First-principles data

| Compound | Symmetry | Case | Theory | Remark | Result |
|---|---|---|---|---|---|
| Cs4Rb3AgCl8 | C2/m | - | r2SCAN+rVV10 | - | valence-band separation Ev1 − Ev2 0.28 eV |
| Rb2EuP4O12 | I-4 | - | DFT (r2SCAN) | - | Eu magnetic moment 6.79 Bohr magnetons |
| MnSnNi6 | Fm-3m | - | PBEsol+SOC | doubtful: it includes the strain energy of another functional's geometry | excess enthalpy over a mechanical mixture of Pm-3m MnNi3 and Pm-3m SnNi3 42.07 meV/atom |
| β-PbTeO3 | - | O vacancy, site 4a at 0.12 0.48 0.6, in the growth that favours it most | r2SCAN with HSE06 band edges | - | formation energy E_f of the defect with charge +2 for a Fermi level at the top of the valence band -3.32 eV; formation energy E_f of the defect with charge +1 for a Fermi level at the top of the valence band -0.79 eV; formation energy E_f of the defect with charge 0 for a Fermi level at the top of the valence band 1.03 eV; formation energy E_f of the defect with charge -1 for a Fermi level at the top of the valence band 4.45 eV; formation energy E_f of the defect with charge -2 for a Fermi level at the top of the valence band 6.84 eV |